Q: What does r²SCAN with spin–orbit coupling give for hole-type charge carriers in wurtzite InSb (remark: The undoped crystal's own electrons and holes change the coefficient by 10 μV/K or more up to 10¹⁹ per cm³ at 300 K, up to 10¹⁹ at 600 K and up to 10¹⁹ at 900 K, and the second set's often at heavier doping and lower temperature too. Those values, of which some even have their sign reversed, hang on the gap, and on giving electrons and holes the same relaxation time. r2SCAN can close a real gap. HSE06 gives these bands a gap of 0.12 eV)?
A: The Seebeck coefficient at 900 K (doping 1e+18 per cm³) is -89 μV/K, the Seebeck coefficient at 900 K (doping 1e+19 per cm³) is 41 μV/K and the Seebeck coefficient at 900 K (doping 1e+20 per cm³) is 171 μV/K.

Q: What does r²SCAN with spin–orbit coupling give for CB electrons in CaIr₂B₂ (Fddd) (remark: The undoped crystal's own electrons and holes change the coefficient by 10 μV/K or more up to 10²¹ per cm³ at 300 K, up to 10²¹ at 600 K and up to 10²¹ at 900 K, and the second set's often at heavier doping and lower temperature too. Those values, of which some even have their sign reversed, hang on the overlap, and on giving electrons and holes the same relaxation time. r2SCAN can close a real gap. HSE06 gives these bands no gap)?
A: The Seebeck coefficient at 900 K (doping 1e+18 per cm³) is 30 μV/K, the Seebeck coefficient at 900 K (doping 1e+19 per cm³) is 30 μV/K, the Seebeck coefficient at 900 K (doping 1e+20 per cm³) is 29 μV/K and the Seebeck coefficient at 900 K (doping 1e+21 per cm³) is 15 μV/K.

Q: What does r²SCAN with spin–orbit coupling give for electrons in MgGaAlSe4 (I-4)?
A: The Seebeck coefficient at 900 K (doping 1e+18 per cm³) is -520 μV/K, the Seebeck coefficient at 900 K (doping 1e+19 per cm³) is -329 μV/K, the Seebeck coefficient at 900 K (doping 1e+20 per cm³) is -185 μV/K and the Seebeck coefficient at 900 K (doping 1e+21 per cm³) is -100 μV/K.

Q: What does HSE06 with spin–orbit coupling give for hole-type charge carriers in Cd₄TeS₃ (R3m)?
A: The Seebeck coefficient at 900 K (doping 1e+18 per cm³) is -47 μV/K, the Seebeck coefficient at 900 K (doping 1e+19 per cm³) is 244 μV/K and the Seebeck coefficient at 900 K (doping 1e+20 per cm³) is 126 μV/K.

Q: What does HSE06 with spin–orbit coupling give for hole-type charge carriers in GeAs₄Se₇ (P3̄m1)?
A: The Seebeck coefficient at 900 K (doping 1e+18 per cm³) is -30 μV/K, the Seebeck coefficient at 900 K (doping 1e+19 per cm³) is 420 μV/K, the Seebeck coefficient at 900 K (doping 1e+20 per cm³) is 308 μV/K and the Seebeck coefficient at 900 K (doping 1e+21 per cm³) is 126 μV/K.

Task: estimate the HSE06 with spin–orbit coupling result for hole-type charge carriers in ZnInGaO₄ (Cmcm).
Answer: Seebeck coefficient at 900 K (doping 1e+18 per cm³) 820 μV/K, Seebeck coefficient at 900 K (doping 1e+19 per cm³) 621 μV/K, Seebeck coefficient at 900 K (doping 1e+20 per cm³) 423 μV/K and Seebeck coefficient at 900 K (doping 1e+21 per cm³) 226 μV/K

Q: What does r²SCAN with spin–orbit coupling give for CB electrons in BaSrAg₂As₂ (P3̄m1) (remark: The undoped crystal's own electrons and holes change the coefficient by 10 μV/K or more up to 10¹⁹ per cm³ at 600 K and up to 10¹⁹ at 900 K, and the second set's often at heavier doping and lower temperature too. Those values, of which some even have their sign reversed, hang on the gap, and on giving electrons and holes the same relaxation time. r2SCAN usually makes a gap too narrow. HSE06 gives these bands a gap of 0.52 eV)?
A: The Seebeck coefficient at 900 K (doping 1e+18 per cm³) is 56 μV/K, the Seebeck coefficient at 900 K (doping 1e+19 per cm³) is -147 μV/K, the Seebeck coefficient at 900 K (doping 1e+20 per cm³) is -291 μV/K and the Seebeck coefficient at 900 K (doping 1e+21 per cm³) is -135 μV/K.

Q: What does HSE06 with spin–orbit coupling give for hole-type charge carriers in Hf₂Pt₂AlSb (I4̄2d)?
A: The Seebeck coefficient at 900 K (doping 1e+18 per cm³) is 684 μV/K, the Seebeck coefficient at 900 K (doping 1e+19 per cm³) is 508 μV/K, the Seebeck coefficient at 900 K (doping 1e+20 per cm³) is 312 μV/K and the Seebeck coefficient at 900 K (doping 1e+21 per cm³) is 129 μV/K.